Calculated properties

La2Mn2Ge2N (C2/m)
functional: r2SCAN meta-GGA
unit cell volume (14 atoms): 274.7 Å³

CoPd4Al5 (P4/mmm)
functional: DFT (PBEsol)
unit cell volume (10 atoms): 135.3 Å³
volume per atom: 13.53 Å³

BaC2 (C2/c)
functional: r2SCAN+rVV10+SOC
unit cell volume: 275.5 Å³
number of formula units Z: 4

Mo2CuAl5 (P4/mmm)
functional: r2SCAN meta-GGA
conventional cell volume: 116.0 Å³
number of formula units Z: 1